With PET-OMat-S (machine-learned potential), we obtain for trigonal ordered ZnS0.5Te0.5 [P3m1, #156] a unit cell volume of 99.23 Å³ and a number of atoms in the cell of 4.
Calculations on Nb3WCo2Ge3 [Amm2] with HISS (remark: doubtful) yield a volume of the conventional unit cell (Z = 2) of 272.2 Å³.
With DFT-LDA, we obtain for orthorhombic RbKNaF3 [Imm2, #44] a volume of the unit cell (Z = 2) of 206.4 Å³.
Calculations on tetragonal Sr2CuSeO6 [I4/m, #87] with DFT (PBEsol) yield a unit cell volume of 233.8 Å³ and a number of formula units Z of 2.
With r2SCAN meta-GGA, we obtain for orthorhombic Hf2Sb [Fmmm, #69] a cell volume V (Z = 8) of 524.0 Å³.
Calculations on triclinic Ni3Cu2Al3 [P-1, #2] with DFT (PBEsol) yield a cell volume V (16 atoms) of 188.4 Å³ and a volume per atom of 11.77 Å³.
Calculations on rhombohedral CsTaF6 [R-3, #148] with r2SCAN meta-GGA yield a unit cell volume (hexagonal axes) of 435.4 Å³ and a number of formula units Z of 3.
With r2SCAN meta-GGA, we obtain for CoMnFeCrN4 [P4/nmm] a volume of the unit cell of 139.2 Å³ and a number of formula units Z of 2.
Calculations on monoclinic In5GaTe3Se3 [Cm, #8] with PBE+D3(BJ) yield a volume of the conventional unit cell of 755.2 Å³, a number of atoms in the cell of 24 and a volume per atom of 31.47 Å³.
Calculations on Pd2GeSi [P4/mmm] with PET-OMat-S (machine-learned potential) yield a unit cell volume (4 atoms) of 61.51 Å³.
Calculations on matlockite-type BaFBr [P4/nmm] with PET-MAD-S 1.6 (machine-learned potential) yield a unit cell volume of 153.0 Å³, a number of atoms in the cell of 6 and a volume per atom of 25.50 Å³.
With PET-OMat-S (machine-learned potential), we obtain for orthorhombic ScInN2 [Amm2, #38] a unit cell volume of 295.4 Å³ and a number of formula units Z of 6.
Calculations on rhombohedral Sc4Ru2PdCu [R-3m, #166] with r2SCAN meta-GGA yield a unit cell volume (hexagonal axes, 24 atoms) of 401.0 Å³.
With DFT-LDA, we obtain for orthorhombic CsCuCdS2 [Cmme, #67] a conventional cell volume of 498.8 Å³ and a number of formula units Z of 4.
With PET-OMat-S (machine-learned potential), we obtain for Ge3Si3N8 [Pm] a unit cell volume (14 atoms) of 162.8 Å³.
Calculations on trigonal Hf2SnS6 [P-3m1, #164] with SCAN+rVV10 yield a unit cell volume (Z = 1) of 202.4 Å³.
Calculations on orthorhombic RuCoH3 [Cmcm, #63] with MACE-MPA-0 (machine-learned potential) yield a unit cell volume of 136.7 Å³, a number of atoms in the cell of 20 and a volume per atom of 6.836 Å³.
Calculations on Hf3TiV2Ta4C10 [Pm] with MACE-MPA-0 (machine-learned potential) yield a unit-cell volume of 221.0 Å³ and a number of atoms in the cell of 20.
With PET-OMat-S (machine-learned potential), we obtain for tetragonal Tl2MnBr4Cl2 [I4/mmm, #139] a unit-cell volume of 546.2 Å³ and a number of atoms in the cell of 18.
Calculations on Ag5Zn2 [I4/mmm] with MACE-MPA-0 (machine-learned potential) yield a cell volume (Z = 2) of 238.6 Å³.
With r2SCAN meta-GGA, we obtain for CuZn5O6 [Cm] a cell volume of 281.8 Å³ and a number of atoms in the cell of 24.
Calculations on hexagonal FeGeN2 [P63/mmc, #194] with DFT-LDA yield a conventional cell volume of 79.04 Å³ and a number of atoms in the cell of 8.
Calculations on orthorhombic PrAuAl [Pnma, #62] with PET-OMat-S (machine-learned potential) yield a volume of the conventional unit cell (Z = 4) of 273.9 Å³.
Calculations on Co3Ir2Si5 [C2/m] with r2SCAN meta-GGA yield a volume of the unit cell of 238.4 Å³ and a number of atoms in the cell of 20.
With DFT (PBEsol), we obtain for orthorhombic NaIn(TeO3)2 [Pbca, #61] a unit cell volume (80 atoms) of 1186 Å³ and a volume per atom of 14.83 Å³.
With r2SCAN meta-GGA, we obtain for 1T-CrTe2 a conventional cell volume (Z = 1) of 80.58 Å³.
With r²SCAN-L, we obtain for hexagonal CaMg6Sc [P-6m2, #187] a volume of the conventional unit cell (8 atoms) of 191.4 Å³.
With r²SCAN-L, we obtain for full-Heusler Ni2NbGa a volume of the conventional unit cell (Z = 4) of 212.0 Å³ and a volume per atom of 13.25 Å³.
Calculations on tetragonal CsHg2Cl3 [P4/mmm, #123] with r²SCAN+rVV10 yield a cell volume V of 204.7 Å³ and a number of formula units Z of 1.
Calculations on triclinic RhBi2 [P-1, #2] with PET-OMat-S (machine-learned potential) yield a cell volume of 324.2 Å³ and a number of atoms in the cell of 12.
Calculations on KNaHgTe2 [I-4m2] with DFT-LDA yield a volume of the unit cell (Z = 2) of 304.2 Å³.
Calculations on tetragonal Ga4SbAs2P [P-42m, #111] with PET-OMAD-S (machine-learned potential) yield a unit-cell volume of 187.1 Å³, a number of atoms in the cell of 8 and a volume per atom of 23.38 Å³.